First-principles data

At the HSE12s level, theta-TaN shows a unit cell volume of 21.21 Å³, a number of formula units Z of 1 and a volume per atom of 10.61 Å³.